DyB3O6 (C2, #5) by r2SCAN (remark: 4f moments left out) -> magnetic moment 0.00 μB per atom
NaCaYF6 (Imm2) by r2SCAN -> magnetic moment 0.00 μB per atom
Ir$_2$MgB$_2$ (P4/nmm) by r2SCAN -> magnetic moment 0.00 μB per atom
Mn2FeNbO6 (R3) by r²SCAN+U -> magnetic moment 0.00 μB per atom
TiCaOF$_4$ (Cc) by r2SCAN -> magnetic moment 0.00 μB per atom
Sn$_2$LuCsO$_6$ (Cmcm) by r2SCAN -> magnetic moment 0.00 μB per atom
RhCrSbO$_6$ (P4$_2$nm) by r²SCAN+U -> magnetic moment 0.22 μB per atom
alpha-GaAsO$_4$ by PBE -> magnetic moment 0.00 μB per atom
Nb$_3$IrS$_6$ (P6$_3$22) by r2SCAN -> magnetic moment 0.00 μB per atom
NiS4 (P2/m) by HSE06+D3 -> magnetic moment 0.17 μB per atom
MoTe$_2$ (P31m) by r²SCAN+D4 -> magnetic moment 0.00 μB per atom
MoCaB$_4$ (P6/mmm) by r2SCAN -> magnetic moment 0.00 μB per atom
AuAgPt$_2$ (R-3m) by r²SCAN+rVV10 -> magnetic moment 0.00 μB per atom
YScPt (Pnma) by PBE -> magnetic moment 0.00 μB per atom
Y3Cu3O8 (Cm) by r2SCAN -> magnetic moment 0.00 μB per atom
CuBiBa$_2$Se$_4$ (I-42d) by r²SCAN+rVV10 -> magnetic moment 0.00 μB per atom
TiZrLi$_4$O$_6$ (P2/c) by r2SCAN -> magnetic moment 0.00 μB per atom
Be$_2$AuCu (P4/mmm) by r2SCAN -> magnetic moment 0.00 μB per atom
Pb$_7$Br$_2$Cl$_{12}$ (P-6) by r²SCAN+rVV10 -> magnetic moment 0.00 μB per atom
LaCBr (C2/m) by PBEsol -> magnetic moment 0.00 μB per atom
beta-Zn$_2$BaP$_2$ by r2SCAN -> magnetic moment 0.00 μB per atom
KBa2O (Cmme) by PBE -> magnetic moment 0.00 μB per atom
TiNiAc$_2$O$_6$ (R-3) by r2SCAN -> magnetic moment 0.00 μB per atom
Os$_3$Ta (P6$_3$/mmc) by PBE -> magnetic moment 0.00 μB per atom
MgNi(CN2)2 (Pnnm) by r²SCAN+rVV10 -> magnetic moment 0.00 μB per atom
Ca$_2$Ge$_2$ICl$_5$ (P-3m1) by r²SCAN+rVV10 -> magnetic moment 0.00 μB per atom
Rb$_3$CsS$_2$ (Pmc2$_1$) by r²SCAN+rVV10 -> magnetic moment 0.00 μB per atom
NiFe$_2$B (Pnma) by r2SCAN -> magnetic moment 1.30 μB per atom
Er$_4$Ra$_3$O$_9$ (R3) by r2SCAN (remark: 4f moments left out) -> magnetic moment 0.00 μB per atom
Cu$_2$BaSb$_2$ (P4/nmm) by r2SCAN -> magnetic moment 0.00 μB per atom
HB$_3$O$_5$ (Pc) by PBE -> magnetic moment 0.00 μB per atom
ErSF (P6$_3$mc) by PBE (remark: 4f moments left out) -> magnetic moment 0.00 μB per atom